DFT results

Q: What does r2SCAN + spin-orbit coupling give for HoSe2 (P4/nmm) (remark: The undoped crystal's own electrons and holes change the coefficient by 10 μV/K or more up to 10²⁰ per cm³ at 300 K, up to 10²¹ at 600 K and up to 10²¹ at 900 K, and the second set's often at heavier doping and lower temperature too. Those values hang on the overlap, and on giving electrons and holes the same relaxation time. r2SCAN can close a real gap)?
A: The S_undoped(300 K) with DOS scattering is 1 uV/K, the S_undoped(600 K) with DOS scattering is 4 uV/K and the S_undoped(900 K) with DOS scattering is 6 uV/K.

Q: What does r2SCAN+rVV10 give for C2H2AgN7O4 (P212121)?
A: The electron occupation of the 4d subshell per silver atom is 9.9, the occupied Ag 4d band centre relative to the VBM is -1.26 eV, the electron occupation of the 2p subshell per carbon atom is 2.6, the occupied C 2p band centre relative to the VBM is -5.48 eV, the electron occupation of the 2p subshell per oxygen atom is 4.5 and the occupied O 2p band centre relative to the VBM is -3.55 eV.

Task: estimate the r2SCAN+rVV10 result for P-62m TaN(11-20) on I4/mmm SrGa4(112).
Answer: minimum atom–atom distance between film and substrate 1.97 Å

Task: estimate the r2SCAN meta-GGA result for Zr₅Sn₃Te (P6₃/mcm).
Answer: ε2 at 3 eV excluding the intraband (Drude) term 15 and ε2 at 5 eV excluding the intraband (Drude) term 10

Q: What does DFT (PBEsol) give for monoclinic Ga₂O₃ ((010) biaxial strain, ε = +1.5%)?
A: The minimum optical phonon frequency ω_min at the Γ point (imaginary modes negative) is 105.3 cm⁻¹, the direction-averaged optical dielectric constant is 4.234 and the static refractive index n(0) averaged over directions is 2.058.
Experimentally, unstrained Ga2O3 (C2/m) has a refractive index of 1.93. Experimentally, unstrained Ga2O3 (β, C2/m) has an electronic permittivity of 3.6.

Task: estimate the r2SCAN+U result for RbIn2MoF8 (C2/m).
Answer: magnetisation μ0M 0.17 T

Task: estimate the r2SCAN meta-GGA result for CuSeO4 (P-1).
Answer: C11 80.8 GPa, C12 20.1 GPa, C13 18.9 GPa, C22 102 GPa, C23 41.7 GPa and C33 32.1 GPa

Task: estimate the r2SCAN+U+rVV10 result for In₂VBr₆ (R3).
Answer: E_form -0.97 eV per atom

Task: estimate the r2SCAN + spin-orbit coupling result for electrons in Rb2ZrF6 (P-3m1) (remark: The electrons are so heavy that they may hop rather than move in bands, which the calculation assumes).
Answer: (S²σ/τ)_max at T = 300 K 7.4 ×10¹⁰ W/(m K² s), (S²σ/τ)_max at T = 600 K 8.9 ×10¹⁰ W/(m K² s) and (S²σ/τ)_max at T = 900 K 7.4 ×10¹⁰ W/(m K² s)

Q: What does r2SCAN+rVV10 give for Cs₄RuO₄ (C2/m)?
A: The B/G is 2.44, the compressional wave velocity is 3.03 km s⁻¹, the transverse sound velocity is 1.56 km s⁻¹, the mean sound speed is 1.75 km s⁻¹, the Debye temperature (ΘD) is 181 K and the minimum phonon thermal conductivity is 0.41 W/(m·K).

Q: What does r2SCAN+U+rVV10 give for TiSiO₃ (C2/m)?
A: The G-modulus is 56 GPa and the Young modulus is 148 GPa.

Task: estimate the r2SCAN meta-GGA result for gamma-P₃N₅ (Imm2) (600 K).
Answer: 50% quantile of the κL-weighted phonon frequency distribution 201 cm⁻¹ and 90% quantile of the κL-weighted phonon frequency distribution 475 cm⁻¹

Q: What does rev-vdW-DF2 give for BaIr2As2 (I4/mmm)?
A: The cell volume per atom is 21.7 Å3/atom.

Q: What does r2SCAN+rVV10 give for TlHgNbBr₆ (P-31c)?
A: The electron occupation of the 4p subshell per bromine atom is 5.3 and the occupied Br 4p band centre relative to the VBM is -3.23 eV.

Task: estimate the r2SCAN meta-GGA result for Sc₅GeSe₅ (20-1) (C2/m) (Sc₃GeSe₂-terminated, with Sc₂Se₃ beneath).
Answer: workfunction 3.72 eV

Task: estimate the r2SCAN+rVV10 result for ZrTe₂S₆ (C2/m).
Answer: exfoliation energy per unit area 16.3 meV Å⁻², energy cost per atom of exfoliating a layer 67 meV per atom and E_exf (lower-energy stacking) 17.3 meV Å⁻²